DFT results

Within WC, Co3Ni7 (space group C2/m) is found to have a magnetic moment per formula unit of 9.67 μB.